r2SCAN+rVV10 run on P42/mnm IrO2(110) on P4mm BaTiO3(100) finished: shortest distance across = 1.91 Å, interface dipole = 0.60 eV
r2SCAN+U run on MgFeGe2O6 (No. 15) finished: calculated least direct gap = 1.30 eV